Calculated properties

In the lab, Na2Se (Fm-3m) shows a cohesive energy of 2.72 eV per atom (heats of formation) and a density of 2.62 g/cm³ (298 K).
Q: What does r2SCAN+rVV10 give for antifluorite Na2Se (Fm-3m, cubic)?
A: The ΔE_hull is 0.0 meV atom⁻¹, the crystal binding energy relative to isolated atoms is 2.91 eV/atom and the ρ is 2.70 g cm⁻³.